rhombohedral perovskite lanthanum gallate | r2SCAN meta-GGA | position of the strongest Raman peak: 279 cm⁻¹ | strongest Raman peak area as % of total spectral area: 47 | scattering efficiency of the strongest Raman line: 69 ×10⁻⁹ per cm per sr | Raman efficiency (total): 150 ×10⁻⁹ per cm per sr | ⟨ε∞⟩: 4.65
LaY2ScSe6 (R3, No. 146) | r2SCAN+rVV10 and r2SCAN | position of the strongest Raman peak: 79 cm⁻¹ | strongest Raman peak area as % of total spectral area: 25 | scattering efficiency of the strongest Raman line: 750 ×10⁻⁹ per cm per sr | Raman efficiency (total): 3000 ×10⁻⁹ per cm per sr | ⟨ε∞⟩: 6.79
AgAlSiS4 (I-4) | r2SCAN meta-GGA | position of the strongest Raman peak: 296 cm⁻¹ | strongest Raman peak area as % of total spectral area: 40 | scattering efficiency of the strongest Raman line: 510 ×10⁻⁹ per cm per sr | Raman efficiency (total): 1300 ×10⁻⁹ per cm per sr | ⟨ε∞⟩: 4.95
LaPdSbO6 (P312, No. 149) | r2SCAN meta-GGA | position of the strongest Raman peak: 583 cm⁻¹ | strongest Raman peak area as % of total spectral area: 31 | scattering efficiency of the strongest Raman line: 730 ×10⁻⁹ per cm per sr | Raman efficiency (total): 2400 ×10⁻⁹ per cm per sr | ⟨ε∞⟩: 4.96
terlinguaite (Hg2OCl) | r2SCAN meta-GGA | position of the strongest Raman peak: 153 cm⁻¹ | strongest Raman peak area as % of total spectral area: 30 | scattering efficiency of the strongest Raman line: 1600 ×10⁻⁹ per cm per sr | Raman efficiency (total): 5500 ×10⁻⁹ per cm per sr | ⟨ε∞⟩: 6.13
LiSrB3S6 (Cc, No. 9) | r2SCAN meta-GGA | position of the strongest Raman peak: 324 cm⁻¹ | strongest Raman peak area as % of total spectral area: 12 | scattering efficiency of the strongest Raman line: 130 ×10⁻⁹ per cm per sr | Raman efficiency (total): 1100 ×10⁻⁹ per cm per sr | ⟨ε∞⟩: 4.07
Ca2BiSbO6 (R3, No. 146) | r2SCAN meta-GGA | position of the strongest Raman peak: 660 cm⁻¹ | strongest Raman peak area as % of total spectral area: 27 | scattering efficiency of the strongest Raman line: 250 ×10⁻⁹ per cm per sr | Raman efficiency (total): 930 ×10⁻⁹ per cm per sr | ⟨ε∞⟩: 4.46
majindeite (Mg2Mo3O8) | r2SCAN+U and r2SCAN | position of the strongest Raman peak: 472 cm⁻¹ | strongest Raman peak area as % of total spectral area: 20 | scattering efficiency of the strongest Raman line: 520 ×10⁻⁹ per cm per sr | Raman efficiency (total): 2700 ×10⁻⁹ per cm per sr | ⟨ε∞⟩: 5.53
ordered CdTe0.875Se0.125 (F-43m, No. 216) | r2SCAN+rVV10 and r2SCAN | position of the strongest Raman peak: 107 cm⁻¹ | strongest Raman peak area as % of total spectral area: 32 | scattering efficiency of the strongest Raman line: 170 ×10⁻⁹ per cm per sr | Raman efficiency (total): 530 ×10⁻⁹ per cm per sr | ⟨ε∞⟩: 7.42
MgCd2S3 (Cmc21, No. 36) | r2SCAN meta-GGA | position of the strongest Raman peak: 119 cm⁻¹ | strongest Raman peak area as % of total spectral area: 24 | scattering efficiency of the strongest Raman line: 42 ×10⁻⁹ per cm per sr | Raman efficiency (total): 180 ×10⁻⁹ per cm per sr | ⟨ε∞⟩: 4.74
Na2UTeO7 (Ama2, No. 40) | r2SCAN meta-GGA | position of the strongest Raman peak: 716 cm⁻¹ | strongest Raman peak area as % of total spectral area: 32 | scattering efficiency of the strongest Raman line: 420 ×10⁻⁹ per cm per sr | Raman efficiency (total): 1300 ×10⁻⁹ per cm per sr | ⟨ε∞⟩: 3.73